Simulation summary

formula, space group, system, functional, remark, result
Zn4MnZr, No. 216, -, r2SCAN, -, lowest optical-branch frequency at the BZ center (negative for an imaginary mode) 96.14 cm⁻¹
AuMoTi2, No. 225, -, PBEsol, -, lowest optical-branch frequency at the BZ center (negative for an imaginary mode) 160.1 cm⁻¹; electron-phonon coupling constant λ 0.402; electronic mean free path at room temperature 4.068 nm
Sn2GeSe3, P3m1, +0.8% biaxial strain in the (11-20) plane, SOGGA11, "doubtful: differences from other cells or methods may come from unequal k-meshes, smearings or other settings", lowest optical-branch frequency at the BZ center (negative for an imaginary mode) 76.38 cm⁻¹
A15 vanadium-gallium, -, on the lattice of V3Al, PBEsol, -, lowest optical-branch frequency at the BZ center (negative for an imaginary mode) 110.5 cm⁻¹
AlGaCuAu, No. 67, -, PBEsol, -, lowest optical-branch frequency at the BZ center (negative for an imaginary mode) 58.51 cm⁻¹
Al2Ti6O, No. 164, on the lattice of Ti6In2O, r2SCAN, -, lowest optical-branch frequency at the BZ center (negative for an imaginary mode) 93.54 cm⁻¹
Pb2SiGe3, Cm, -, r2SCAN, "metallic, and in good metals electrons carry most of the heat; the lattice part leaves out scattering by electrons, so may be too high", lowest optical-branch frequency at the BZ center (negative for an imaginary mode) 41.34 cm⁻¹; Tr(κ_L)/3 at room temperature 10.20 W/mK; isotropic average of the lattice thermal conductivity tensor at room temperature in the absence of isotopic disorder 10.41 W/mK
In3AuBa, No. 107, -, HSE06, -, lowest optical-branch frequency at the BZ center (negative for an imaginary mode) 47.57 cm⁻¹